Calculated properties

[r²SCAN+rVV10] Na3Pb2NpSe6 in #12: product of resistivity and electron mean free path along the least favourable axis = 237 ×10⁻¹⁶ Ω m², spin polarization of the current = 29 %
[r²SCAN+rVV10] BaIn2Sb in #99: product of resistivity and electron mean free path along the least favourable axis = 342 ×10⁻¹⁶ Ω m²
[r2SCAN] FePd3Pt2 in #11: product of resistivity and electron mean free path along the least favourable axis = 20.1 ×10⁻¹⁶ Ω m², spin polarization of the current = 28 %
[r2SCAN] Nb2Cr4Al3C3 in C2/c: product of resistivity and electron mean free path along the least favourable axis = 98.2 ×10⁻¹⁶ Ω m²
[r2SCAN] MgAu3 in #194: product of resistivity and electron mean free path along the least favourable axis = 12.0 ×10⁻¹⁶ Ω m²
[r2SCAN] YMg8Zn4 in #139: product of resistivity and electron mean free path along the least favourable axis = 21.7 ×10⁻¹⁶ Ω m²
[r2SCAN] Li2IrPdN in #123: product of resistivity and electron mean free path along the least favourable axis = 15.1 ×10⁻¹⁶ Ω m²
[r2SCAN] Sr2AgIn7 in P-4m2: product of resistivity and electron mean free path along the least favourable axis = 88.8 ×10⁻¹⁶ Ω m²
[r2SCAN] LaScTiIr2 in #119: product of resistivity and electron mean free path along the least favourable axis = 27.6 ×10⁻¹⁶ Ω m²
[r²SCAN+rVV10] stannite Cu2HgSnTe4: product of resistivity and electron mean free path along the least favourable axis = 925 ×10⁻¹⁶ Ω m²
[r2SCAN] Ti2Ni9Ir in #12: product of resistivity and electron mean free path along the least favourable axis = 18.4 ×10⁻¹⁶ Ω m², spin polarization of the current = 25 %
[r2SCAN] Ta3VCr7Al in #156: product of resistivity and electron mean free path along the least favourable axis = 18.1 ×10⁻¹⁶ Ω m²
[r2SCAN] Ta3Ru2Pt in #51: product of resistivity and electron mean free path along the least favourable axis = 16.6 ×10⁻¹⁶ Ω m²
[r2SCAN] MgTi2CoIr2Al2 in P-4m2: product of resistivity and electron mean free path along the least favourable axis = 30.5 ×10⁻¹⁶ Ω m²
[r2SCAN] Pd6AgAu in P4/mmm: product of resistivity and electron mean free path along the least favourable axis = 8.62 ×10⁻¹⁶ Ω m², spin polarization of the current = 6 %
[r2SCAN] Ba3LaSb2O9 in #164: product of resistivity and electron mean free path along the least favourable axis = 558 ×10⁻¹⁶ Ω m²
[r2SCAN] MnPd2Au6 in #12: product of resistivity and electron mean free path along the least favourable axis = 17.5 ×10⁻¹⁶ Ω m²
[r2SCAN] Pd8As2Se in #12: product of resistivity and electron mean free path along the least favourable axis = 22.0 ×10⁻¹⁶ Ω m²
[r2SCAN] Fe2MnGa in #71: product of resistivity and electron mean free path along the least favourable axis = 11.7 ×10⁻¹⁶ Ω m², spin polarization of the current = 79 %
[r²SCAN+rVV10] PaSn4S7 in #8: product of resistivity and electron mean free path along the least favourable axis = 255 ×10⁻¹⁶ Ω m²
[r2SCAN] MgHf2Ag in #99: product of resistivity and electron mean free path along the least favourable axis = 22.4 ×10⁻¹⁶ Ω m²
[r2SCAN] LaYMg2 in #123: product of resistivity and electron mean free path along the least favourable axis = 22.0 ×10⁻¹⁶ Ω m², spin polarization of the current = 4 %
[r2SCAN] CaCu3Ga2 in P6/mmm: product of resistivity and electron mean free path along the least favourable axis = 14.0 ×10⁻¹⁶ Ω m²
[r2SCAN] Sc4PdAu3 in #47: product of resistivity and electron mean free path along the least favourable axis = 11.7 ×10⁻¹⁶ Ω m²
[r2SCAN] Ta2NbB6 in #191: product of resistivity and electron mean free path along the least favourable axis = 6.36 ×10⁻¹⁶ Ω m²
[r2SCAN] La3Ag4Al2 in #12: product of resistivity and electron mean free path along the least favourable axis = 23.8 ×10⁻¹⁶ Ω m²
[r²SCAN+rVV10] AuAsTe4 in #12: product of resistivity and electron mean free path along the least favourable axis = 12.4 ×10⁻¹⁶ Ω m²
[r2SCAN] Co4PdGa5 in P4/mmm: product of resistivity and electron mean free path along the least favourable axis = 57.5 ×10⁻¹⁶ Ω m²
[r2SCAN] La2CuAgAs2O2 in #115: product of resistivity and electron mean free path along the least favourable axis = 123 ×10⁻¹⁶ Ω m²
[r2SCAN] CaMg2AgAu4 in #166: product of resistivity and electron mean free path along the least favourable axis = 19.6 ×10⁻¹⁶ Ω m²
[r2SCAN] Zr5Pt3 in P63/mcm: product of resistivity and electron mean free path along the least favourable axis = 30.2 ×10⁻¹⁶ Ω m²
[r2SCAN] MgHf2Pt3 in #74: product of resistivity and electron mean free path along the least favourable axis = 18.3 ×10⁻¹⁶ Ω m²